1. NiICl (space group C2/m): hybrid DFT (HSE06) theoretical minimum direct band gap 2.44 eV, theoretical Eg^SOC 2.29 eV
2. C₁₆H₁₄K₂N₆O₅ (space group C2), conduction-band electrons: r2SCAN + spin-orbit coupling (remark: The electrons are so heavy that they may hop rather than move in bands, which the calculation assumes) thermoelectric power (TEP) at 900 K with doping of 1e+18 per cubic centimetre -705 μV K⁻¹, thermoelectric power (TEP) at 900 K with doping of 1e+19 per cubic centimetre -506 μV K⁻¹, thermoelectric power (TEP) at 900 K with doping of 1e+20 per cubic centimetre -308 μV K⁻¹, thermoelectric power (TEP) at 900 K with doping of 1e+21 per cubic centimetre -106 μV K⁻¹
3. C15H11Cl2NO2 (space group P-1): r2SCAN+rVV10 n(N 2p) per atom summed over filled states 3.7, barycentre of the filled part of the N 2p band referenced to the valence band edge Ev -6.10 eV, n(Cl 3p) per atom summed over filled states 5.1, barycentre of the filled part of the Cl 3p band referenced to the valence band edge Ev -3.14 eV
4. Zr2TiMoZn2 (space group Cmmm): DFT-PBEsol ΔHf -0.22 eV/atom
5. Zr(H2PO4)(PO4)·2H2O (space group P21): r2SCAN+rVV10 Pugh's ductility index (B/G) 1.95, P-wave velocity VP 4.51 km/s, shear wave velocity 2.49 km/s, average sound velocity 2.78 km/s, Debye temperature (ΘD) 369 K, lower limit of lattice thermal conductivity 1.1 W m⁻¹ K⁻¹
6. C₃H₉Br₃P₂ (space group P2₁/c): r2SCAN+rVV10 C46 -1.1 GPa
7. BaMg₄Sn₂Si (space group P4/mmm): hybrid DFT (HSE06) (remark: without LO-TO splitting) ω_max(Γ) 294 1/cm
8. Tc₃Pt (space group P6₃/mmc): DFT (r2SCAN) ε″ (interband, 0.5 eV) 45, ε″ (interband, 0.75 eV) 57, ε″ (interband, 1 eV) 55, ε″ (interband, 1.25 eV) 39, ε″ (interband, 1.5 eV) 41, ε″ (interband, 2 eV) 45
9. Ba₄P₂O (space group Cmce), (0 0 1) surface plane, top layer half a layer of Ba, then Ba, from the bulk band edges: hybrid DFT (HSE06) surface ionization potential 2.12 eV
10. YZrZn₄ (space group Pmmm): DFT (r2SCAN) shear modulus 57.2 GPa, tensile modulus 142 GPa, Poisson ratio 0.24, mass density 6.67 g cm⁻³, incompressibility K 90.1 GPa, universal anisotropy 0.43
11. CaLa5P6 (space group C2/m): r2SCAN+rVV10 electric field gradient Vzz at Ca 0.05 ×10²¹ V/m², asymmetry parameter of the electric field gradient at Ca 0.70, magnitude of the Ca quadrupole coupling constant 0.046 MHz, highest pure quadrupole resonance frequency of calcium 0.009 MHz
12. La₄BiSb₂As (space group P2/m): r2SCAN+rVV10 400–700 nm absorption cross section per volume of a sphere in water in the small-particle limit 11 μm²/μm³, 700–1350 nm absorption cross section per volume of a sphere in water in the small-particle limit 4.9 μm²/μm³
13. MgAgAu₂ (space group Fm3̄m): DFT (r2SCAN) unscreened Drude ħω_p 8.62 eV, −ε1/ε2 at 633 nm 2.1, αs (opaque sample) 15 %, visible light transmittance of a 10 nm film 32 %, average interband ε₂ between 800 and 2500 nm 20
14. YPdAg (space group I4mm): DFT (r2SCAN) CIE 1976 lightness 65, a* 11, CIELAB yellow-blue coordinate b* -1, chroma in the CIE L*a*b* colour space 11
15. SrMgAgIn₂ (space group Imm2): DFT (r2SCAN) C11 56.4 GPa, C12 33.1 GPa, C13 45.0 GPa, C22 67.7 GPa, C23 36.5 GPa, C33 68.0 GPa
16. Na₃AgAu₂C₆ (space group C2/m): DFT (r2SCAN) ΔHf 0.19 eV/atom
17. Y₅AlS₄ (space group I4/m): DFT (r2SCAN) 400–700 nm absorption cross section per volume of a sphere in water in the small-particle limit 26 μm²/μm³, 700–1350 nm absorption cross section per volume of a sphere in water in the small-particle limit 10 μm²/μm³
18. CsBeScSe₃ (space group Cmcm): DFT (r2SCAN) bandgap (r2SCAN, SOC not included) 1.97 eV
19. Rb₃CeNp₂S₆ (space group C2/m): r2SCAN+rVV10 minimum neptunium–sulfur bond distance d_min 2.84 angstrom, minimum cerium–sulfur bond distance d_min 2.87 angstrom, minimum rubidium–sulfur bond distance d_min 3.32 angstrom
20. Ga₄Se₃S (space group P6₃mc), vacant Se site, Wyck. 2a, frac. coords. 0 0 0.36, most defect-favoring growth limit: r2SCAN+rVV10 with HSE06 band edges ΔHf (EF = E_VBM + Eg/2) 1.52 eV
21. FeP₅O₁₅ (space group P2₁/m): r2SCAN+U+rVV10 n(Fe 3d) per atom summed over filled states 5.6, barycentre of the filled part of the Fe 3d band referenced to the valence band edge Ev -5.40 eV, n(P 3p) per atom summed over filled states 1.1, barycentre of the filled part of the P 3p band referenced to the valence band edge Ev -5.77 eV, n(O 2p) per atom summed over filled states 4.9, barycentre of the filled part of the O 2p band referenced to the valence band edge Ev -2.92 eV
22. LaAgAu₂Al₂ (space group P3̄m1): DFT (r2SCAN) plasma energy 5.09 eV, root-mean-square Fermi velocity 6.65 ×10⁵ m/s, product of resistivity and mean free path 13.7 ×10⁻¹⁶ Ω m², lowest Drude plasma frequency 3.03 eV, ωp,max 5.85 eV, best-axis ρλ 10.7 ×10⁻¹⁶ Ω m²
23. LaCu2GeN (space group Cmcm): DFT (r2SCAN) real part ε1 of the complex permittivity for 633 nm light -1.5, dielectric loss factor ε″ at 633 nm wavelength 8.8
24. Na₂MgSnSe₄ (space group C2): r2SCAN+rVV10 average volume of sodium atoms by Bader partitioning 10.0 Å³, average volume of magnesium atoms by Bader partitioning 6.9 Å³, average volume of tin atoms by Bader partitioning 19.7 Å³, average volume of selenium atoms by Bader partitioning 40.2 Å³